Computed values

r²SCAN gives Sc₂NS [#227] a unit cell volume (Z = 16) of 917.8 Å³. PET-OMat-S+D3(BJ) (machine-learned potential) gives Ag₂CdSiSeTe₃ [#8] a volume of the conventional unit cell of 467.4 Å³ and a number of formula units Z of 2. r²SCAN gives BaPbTi₂O₆ [#107] a unit cell volume (Z = 2) of 260.4 Å³ and a volume per atom of 13.02 Å³. PBE gives rock-salt yttrium arsenide [#225] a unit cell volume of 197.8 Å³ and a number of atoms in the cell of 8. HSE06 predicts that cobalt monocarbide [#225] has a cell volume V (8 atoms) of 61.83 Å³ and a volume per atom of 7.728 Å³. r²SCAN gives TaNbAs₂ [#7] a cell volume of 139.7 Å³ and a number of formula units Z of 2. PBE predicts that orthorhombic tridymite (silica) [#20] has a conventional cell volume of 377.0 Å³ and a number of formula units Z of 8. PET-OMAD-S (machine-learned potential) predicts that NaLiPbGeCl₆ [#146] has a unit cell volume (hexagonal axes) of 767.4 Å³ and a number of formula units Z of 3. r²SCAN predicts that YMnGa [#38] has a conventional cell volume of 615.0 Å³ and a number of atoms in the cell of 30. r²SCAN predicts that VMo7 [P4/mmm] has a cell volume V (Z = 1) of 122.7 Å³. EAM (force field) predicts that WAl₅ [#155] (remark: doubtful: it relaxed to a cell whose proportions differ from the given one's by over 8%) has a unit cell volume (hexagonal axes, 18 atoms) of 306.7 Å³. r²SCAN gives NiPd₂Sb₆ [#162] a cell volume V (9 atoms) of 208.5 Å³. PBEsol gives Cs₂PdBr₃Cl [#38] a cell volume (Z = 2) of 551.9 Å³. r2SCAN+U+rVV10 predicts that Cr₃Si₄O₁₂ [#5] has a conventional cell volume (38 atoms) of 410.4 Å³. r²SCAN gives 2H-YCuO₂ a volume of the conventional unit cell (8 atoms) of 122.5 Å³. r²SCAN gives Ca₄PbTi₃O₁₂ [#2] a volume of the unit cell (20 atoms) of 235.0 Å³ and a volume per atom of 11.75 Å³. MACE-MPA-0 (machine-learned potential) gives VSnPtTe₆ [#8] a unit-cell volume of 509.9 Å³ and a number of atoms in the cell of 18. r²SCAN predicts that Hf₃SnN₂ [#194] has a unit cell volume of 178.0 Å³ and a number of atoms in the cell of 12. r²SCAN predicts that Sn₂Pb₂SSe₃ [#160] has a unit cell volume (hexagonal axes) of 666.6 Å³ and a number of atoms in the cell of 24. BEEF-vdW gives Ba2ZrSnO6 [Fm-3m] a cell volume V (40 atoms) of 597.6 Å³ and a volume per atom of 14.94 Å³. r²SCAN gives thortveitite-type yttrium disilicate a unit cell volume of 286.8 Å³ and a number of atoms in the cell of 22. PET-MAD-S 1.6 (machine-learned potential) predicts that In7Al [P-6m2] has a cell volume V of 199.0 Å³, a number of formula units Z of 1 and a volume per atom of 24.88 Å³. r²SCAN gives IrPbSn [F-43m] a conventional cell volume (Z = 4) of 275.4 Å³. HSE06 gives Al₆TeO₁₂ [#148] a unit-cell volume (hexagonal axes, 57 atoms) of 514.1 Å³ and a volume per atom of 9.019 Å³. OFR2 predicts that Sr2LiAl7 [P-4m2] has a cell volume (Z = 1) of 220.3 Å³. r²SCAN predicts that BaZn₂PtAu [#107] has a volume of the conventional unit cell (Z = 2) of 218.6 Å³. HSE06+D3 predicts that gallium antimonide has a unit-cell volume (Z = 4) of 221.2 Å³. SevenNet-l3i5 (machine-learned potential) predicts that W₂MoSi₆ [#12] has a volume of the conventional unit cell (18 atoms) of 246.2 Å³. HSE06 predicts that NiYScSiO₆ [#146] has a unit-cell volume (hexagonal axes, Z = 3) of 301.1 Å³. PET-OMat-S (machine-learned potential) gives CdHg3Se4 [I-42m] a unit-cell volume of 489.6 Å³ and a number of atoms in the cell of 16. PBEsol predicts that GaPdMn₂N [#123] (remark: not the ground state) has a volume of the unit cell (Z = 1) of 60.01 Å³. PBE gives gold(III) oxide [#43] (remark: doubtful) a cell volume of 556.9 Å³, a number of atoms in the cell of 40 and a volume per atom of 13.92 Å³.